Computed values

Task: estimate the r²SCAN result for Pd₂CuAg (P4/mmm).
Answer: ratio of absorption cross-section to particle volume for a small sphere suspended in water at wavelengths of 400 to 700 nm 22 μm²/μm³ and ratio of absorption cross-section to particle volume for a small sphere suspended in water at wavelengths of 700 to 1350 nm 5.4 μm²/μm³

Task: estimate the r²SCAN result for Sr2Pt2In (Immm).
Answer: ratio of absorption cross-section to particle volume for a small sphere suspended in water at wavelengths of 400 to 700 nm 24 μm²/μm³ and ratio of absorption cross-section to particle volume for a small sphere suspended in water at wavelengths of 700 to 1350 nm 8.4 μm²/μm³

Q: What does r²SCAN give for DyMn2 (Fd-3m)?
A: The ratio of absorption cross-section to particle volume for a small sphere suspended in water at wavelengths of 400 to 700 nm is 19 μm²/μm³ and the ratio of absorption cross-section to particle volume for a small sphere suspended in water at wavelengths of 700 to 1350 nm is 4.9 μm²/μm³.

Task: estimate the r²SCAN result for Sc2MgIr (P4/mmm).
Answer: ratio of absorption cross-section to particle volume for a small sphere suspended in water at wavelengths of 400 to 700 nm 22 μm²/μm³ and ratio of absorption cross-section to particle volume for a small sphere suspended in water at wavelengths of 700 to 1350 nm 6.9 μm²/μm³

Q: What does r²SCAN give for CaIrZnIn (Cmc2₁)?
A: The ratio of absorption cross-section to particle volume for a small sphere suspended in water at wavelengths of 400 to 700 nm is 20 μm²/μm³ and the ratio of absorption cross-section to particle volume for a small sphere suspended in water at wavelengths of 700 to 1350 nm is 5.5 μm²/μm³.

Q: What does r²SCAN give for Sr2Pd3Ge2 (C2/m)?
A: The ratio of absorption cross-section to particle volume for a small sphere suspended in water at wavelengths of 400 to 700 nm is 20 μm²/μm³ and the ratio of absorption cross-section to particle volume for a small sphere suspended in water at wavelengths of 700 to 1350 nm is 5.4 μm²/μm³.

Task: estimate the r²SCAN result for CaPt₂ (P6₃/mmc).
Answer: ratio of absorption cross-section to particle volume for a small sphere suspended in water at wavelengths of 400 to 700 nm 17 μm²/μm³ and ratio of absorption cross-section to particle volume for a small sphere suspended in water at wavelengths of 700 to 1350 nm 4.4 μm²/μm³

Q: What does r2SCAN+rVV10 give for Pt₃Te₈ (R3̄)?
A: The ratio of absorption cross-section to particle volume for a small sphere suspended in water at wavelengths of 400 to 700 nm is 14 μm²/μm³ and the ratio of absorption cross-section to particle volume for a small sphere suspended in water at wavelengths of 700 to 1350 nm is 5.4 μm²/μm³.

Task: estimate the r²SCAN result for Zr₃NiPdAuAl₃ (P6̄).
Answer: ratio of absorption cross-section to particle volume for a small sphere suspended in water at wavelengths of 400 to 700 nm 15 μm²/μm³ and ratio of absorption cross-section to particle volume for a small sphere suspended in water at wavelengths of 700 to 1350 nm 4.7 μm²/μm³

Q: What does r²SCAN give for MoPt4Cu (C2/m)?
A: The ratio of absorption cross-section to particle volume for a small sphere suspended in water at wavelengths of 400 to 700 nm is 9.2 μm²/μm³ and the ratio of absorption cross-section to particle volume for a small sphere suspended in water at wavelengths of 700 to 1350 nm is 2.7 μm²/μm³.

Q: What does r²SCAN give for Y₂RhPtAl₄ (Amm2)?
A: The ratio of absorption cross-section to particle volume for a small sphere suspended in water at wavelengths of 400 to 700 nm is 19 μm²/μm³ and the ratio of absorption cross-section to particle volume for a small sphere suspended in water at wavelengths of 700 to 1350 nm is 6.0 μm²/μm³.

Q: What does r²SCAN give for Ag₆AlSb (P4/mmm)?
A: The ratio of absorption cross-section to particle volume for a small sphere suspended in water at wavelengths of 400 to 700 nm is 19 μm²/μm³ and the ratio of absorption cross-section to particle volume for a small sphere suspended in water at wavelengths of 700 to 1350 nm is 3.1 μm²/μm³.

Task: estimate the r²SCAN result for SrCaAu2P2 (P-3m1).
Answer: ratio of absorption cross-section to particle volume for a small sphere suspended in water at wavelengths of 400 to 700 nm 11 μm²/μm³ and ratio of absorption cross-section to particle volume for a small sphere suspended in water at wavelengths of 700 to 1350 nm 2.7 μm²/μm³

Q: What does r²SCAN give for NaCl-type TbP?
A: The ratio of absorption cross-section to particle volume for a small sphere suspended in water at wavelengths of 400 to 700 nm is 12 μm²/μm³ and the ratio of absorption cross-section to particle volume for a small sphere suspended in water at wavelengths of 700 to 1350 nm is 5.1 μm²/μm³.

Task: estimate the r²SCAN result for SrMgAg₂Ge (Imm2).
Answer: ratio of absorption cross-section to particle volume for a small sphere suspended in water at wavelengths of 400 to 700 nm 19 μm²/μm³ and ratio of absorption cross-section to particle volume for a small sphere suspended in water at wavelengths of 700 to 1350 nm 6.4 μm²/μm³

Q: What does r²SCAN give for BaPd₆Sb₄ (P6̄m2)?
A: The ratio of absorption cross-section to particle volume for a small sphere suspended in water at wavelengths of 400 to 700 nm is 24 μm²/μm³ and the ratio of absorption cross-section to particle volume for a small sphere suspended in water at wavelengths of 700 to 1350 nm is 6.0 μm²/μm³.

Task: estimate the r²SCAN result for Pd₄In₃Sn (Im3̄m).
Answer: ratio of absorption cross-section to particle volume for a small sphere suspended in water at wavelengths of 400 to 700 nm 26 μm²/μm³ and ratio of absorption cross-section to particle volume for a small sphere suspended in water at wavelengths of 700 to 1350 nm 4.7 μm²/μm³

Task: estimate the r²SCAN result for YMg2Zn4 (Immm).
Answer: ratio of absorption cross-section to particle volume for a small sphere suspended in water at wavelengths of 400 to 700 nm 16 μm²/μm³ and ratio of absorption cross-section to particle volume for a small sphere suspended in water at wavelengths of 700 to 1350 nm 3.4 μm²/μm³

Q: What does r²SCAN give for HfPd3Au2 (Cmmm)?
A: The ratio of absorption cross-section to particle volume for a small sphere suspended in water at wavelengths of 400 to 700 nm is 12 μm²/μm³ and the ratio of absorption cross-section to particle volume for a small sphere suspended in water at wavelengths of 700 to 1350 nm is 4.5 μm²/μm³.

Task: estimate the r²SCAN result for Sc₄MgRhCu₂ (R3̄m).
Answer: ratio of absorption cross-section to particle volume for a small sphere suspended in water at wavelengths of 400 to 700 nm 22 μm²/μm³ and ratio of absorption cross-section to particle volume for a small sphere suspended in water at wavelengths of 700 to 1350 nm 7.8 μm²/μm³

Q: What does r²SCAN give for Sr3Rh7Si2 (R-3m)?
A: The ratio of absorption cross-section to particle volume for a small sphere suspended in water at wavelengths of 400 to 700 nm is 21 μm²/μm³ and the ratio of absorption cross-section to particle volume for a small sphere suspended in water at wavelengths of 700 to 1350 nm is 4.2 μm²/μm³.

Task: estimate the r²SCAN result for Sr₂Rh₃Ga (R3̄m).
Answer: ratio of absorption cross-section to particle volume for a small sphere suspended in water at wavelengths of 400 to 700 nm 21 μm²/μm³ and ratio of absorption cross-section to particle volume for a small sphere suspended in water at wavelengths of 700 to 1350 nm 5.5 μm²/μm³

Task: estimate the r2SCAN+rVV10 result for PdAuTe4 (P2/m).
Answer: ratio of absorption cross-section to particle volume for a small sphere suspended in water at wavelengths of 400 to 700 nm 16 μm²/μm³ and ratio of absorption cross-section to particle volume for a small sphere suspended in water at wavelengths of 700 to 1350 nm 3.2 μm²/μm³

Q: What does r²SCAN give for SrIr₂InSn (P4/nmm)?
A: The ratio of absorption cross-section to particle volume for a small sphere suspended in water at wavelengths of 400 to 700 nm is 21 μm²/μm³ and the ratio of absorption cross-section to particle volume for a small sphere suspended in water at wavelengths of 700 to 1350 nm is 5.3 μm²/μm³.

Q: What does r²SCAN give for SrCaPtGa (Amm2)?
A: The ratio of absorption cross-section to particle volume for a small sphere suspended in water at wavelengths of 400 to 700 nm is 28 μm²/μm³ and the ratio of absorption cross-section to particle volume for a small sphere suspended in water at wavelengths of 700 to 1350 nm is 8.7 μm²/μm³.

Q: What does r²SCAN give for YbGa₆ (P4/nbm)?
A: The ratio of absorption cross-section to particle volume for a small sphere suspended in water at wavelengths of 400 to 700 nm is 9.0 μm²/μm³ and the ratio of absorption cross-section to particle volume for a small sphere suspended in water at wavelengths of 700 to 1350 nm is 3.5 μm²/μm³.

Task: estimate the r²SCAN result for LaAu₃Ga₄ (P4/mmm).
Answer: ratio of absorption cross-section to particle volume for a small sphere suspended in water at wavelengths of 400 to 700 nm 16 μm²/μm³ and ratio of absorption cross-section to particle volume for a small sphere suspended in water at wavelengths of 700 to 1350 nm 5.2 μm²/μm³

Task: estimate the r²SCAN result for Mg₂NiAu₈ (Immm).
Answer: ratio of absorption cross-section to particle volume for a small sphere suspended in water at wavelengths of 400 to 700 nm 20 μm²/μm³ and ratio of absorption cross-section to particle volume for a small sphere suspended in water at wavelengths of 700 to 1350 nm 3.5 μm²/μm³

Q: What does r²SCAN give for Sc₂RhIn (P4/mmm)?
A: The ratio of absorption cross-section to particle volume for a small sphere suspended in water at wavelengths of 400 to 700 nm is 17 μm²/μm³ and the ratio of absorption cross-section to particle volume for a small sphere suspended in water at wavelengths of 700 to 1350 nm is 5.9 μm²/μm³.

Q: What does r²SCAN give for Zr4ZnC2S (P-6m2)?
A: The ratio of absorption cross-section to particle volume for a small sphere suspended in water at wavelengths of 400 to 700 nm is 16 μm²/μm³ and the ratio of absorption cross-section to particle volume for a small sphere suspended in water at wavelengths of 700 to 1350 nm is 7.0 μm²/μm³.

Task: estimate the r²SCAN result for Pd6Cu5As (Immm).
Answer: ratio of absorption cross-section to particle volume for a small sphere suspended in water at wavelengths of 400 to 700 nm 20 μm²/μm³ and ratio of absorption cross-section to particle volume for a small sphere suspended in water at wavelengths of 700 to 1350 nm 4.5 μm²/μm³

Task: estimate the r²SCAN result for Au2GeBi (R3m).
Answer: ratio of absorption cross-section to particle volume for a small sphere suspended in water at wavelengths of 400 to 700 nm 10 μm²/μm³ and ratio of absorption cross-section to particle volume for a small sphere suspended in water at wavelengths of 700 to 1350 nm 2.7 μm²/μm³